Simulation summary

Compound  Space group  Method  Result
SrScAgSeTe₂  Cmcm, #63  DFT (PBEsol)  unit cell volume (24 atoms) 626.1 Å³
YbGa₇Al₇SiAs₁₆  C2, #5  HSE06 hybrid DFT  unit cell volume 1503 Å³; number of atoms in the cell 64
cobalt silver telluride (CoAgTe₄)  P2/m, #10  HSE06 hybrid DFT  cell volume 154.8 Å³; number of atoms in the cell 6
KIBr₆  P-1, #2  DFT (PBEsol)  cell volume 288.9 Å³; number of formula units Z 1